DFT results

With r²SCAN, we obtain for O4ScTa in P-4m2 a cell volume (Z = 1) of 63.45 Å³.
Calculations on Ti4CrC4 in I4/m with PET-OMat-S (machine-learned potential) yield a unit-cell volume of 196.4 Å³ and a number of atoms in the cell of 18.
Calculations on URuGa in P-62m with r²SCAN yield a volume of the unit cell (Z = 3) of 164.8 Å³.
Calculations on Ba2GaTe5Y in Cmc21 with PBE+D3 yield a cell volume V (36 atoms) of 1239 Å³ and a volume per atom of 34.43 Å³.
With PBE, we obtain for AgW3 in Pm-3m a volume of the unit cell of 64.62 Å³ and a number of formula units Z of 1.
With PBEsol+D3, we obtain for C2CuNa in P4/mmm a cell volume of 65.71 Å³ and a number of formula units Z of 1.
With r2SCAN+rVV10, we obtain for Cl6LiNaPb2 in R3 a unit cell volume (hexagonal axes) of 772.5 Å³, a number of formula units Z of 3 and a volume per atom of 25.75 Å³.
Calculations on MnNiV2 in Fm-3m with r²SCAN yield a unit cell volume (16 atoms) of 198.4 Å³ and a volume per atom of 12.40 Å³.
Calculations on InMoS3 in P312 with rev-vdW-DF2 yield a cell volume of 1284 Å³, a number of atoms in the cell of 60 and a volume per atom of 21.40 Å³.
With r²SCAN, we obtain for AlPt in P-6m2 a unit cell volume of 29.99 Å³ and a number of atoms in the cell of 2.
With r²SCAN, we obtain for ScAlB4 in Pbam a unit-cell volume (24 atoms) of 223.9 Å³ and a volume per atom of 9.330 Å³.
Calculations on Ag11Li2Te2 in P-3 with r²SCAN yield a volume of the conventional unit cell (Z = 1) of 306.3 Å³ and a volume per atom of 20.42 Å³.
With r2SCAN+D3(BJ), we obtain for MgGeN2 in R-3m a unit cell volume (hexagonal axes, Z = 3) of 111.4 Å³ and a volume per atom of 9.287 Å³.
With r²SCAN, we obtain for BiMg in P-3m1 a unit cell volume (Z = 6) of 376.6 Å³.
Calculations on SiP2N4S in P21 with r2SCAN+rVV10 yield a volume of the conventional unit cell (Z = 8) of 822.4 Å³.
Calculations on CsCl-type GaIr with PBEsol yield a volume of the unit cell of 27.47 Å³ and a number of atoms in the cell of 2.
Calculations on S2Sb3ScSe4 in Pm with r2SCAN+D3(BJ)-ATM yield a cell volume V (Z = 1) of 261.3 Å³.
With vdW-DF-cx, we obtain for CrFe2O4 in Imma a cell volume V of 284.8 Å³ and a number of atoms in the cell of 28.
With r²SCAN, we obtain for Ca2O6 in R-3c a cell volume V (hexagonal axes) of 594.2 Å³, a number of formula units Z of 6 and a volume per atom of 12.38 Å³.
With vdW-DF2, we obtain for NbPd4Pt in Cmmm a unit cell volume (12 atoms) of 206.6 Å³.
Calculations on chalcopyrite AgAlS2 with r²SCAN yield a unit-cell volume of 338.6 Å³, a number of atoms in the cell of 16 and a volume per atom of 21.17 Å³.
With r²SCAN, we obtain for AgLa2Pd2 in Cmmm a unit cell volume of 245.5 Å³ and a number of formula units Z of 2.
Calculations on CeHf3O8 in P1 with r²SCAN yield a unit cell volume (Z = 1) of 141.6 Å³ and a volume per atom of 11.80 Å³.
Calculations on Ca3In in P63/m with r²SCAN yield a conventional cell volume of 275.4 Å³, a number of atoms in the cell of 8 and a volume per atom of 34.43 Å³.
With r2SCAN+rVV10, we obtain for AsBi2La4N2 in C2/m a unit-cell volume (18 atoms) of 552.1 Å³ and a volume per atom of 30.67 Å³.
With r2SCAN+SOC, we obtain for GeNbPd in I4mm a unit cell volume (Z = 2) of 94.72 Å³ and a volume per atom of 15.79 Å³.
With r²SCAN, we obtain for CuSi2Ti2 in P4/mnc a volume of the unit cell (20 atoms) of 283.4 Å³.
Calculations on LaAgAs in P63/mmc with r2SCAN+D3(BJ) yield a volume of the conventional unit cell (Z = 2) of 140.3 Å³.
Calculations on AuCsRb in Cmcm with PBEsol yield a cell volume V (Z = 4) of 606.7 Å³ and a volume per atom of 50.56 Å³.
Calculations on ordered In0.25Ga0.75P0.75As0.25 in R3m with OFR2 yield a unit cell volume (hexagonal axes, 24 atoms) of 525.2 Å³.
Calculations on Gd2Os in I4/mmm with r2SCAN+rVV10 yield a unit cell volume of 153.5 Å³ and a number of formula units Z of 2.
Calculations on ThCr2Si2-type As2BaPd2 in I4/mmm with optB86b-vdW yield a volume of the unit cell (Z = 2) of 210.7 Å³.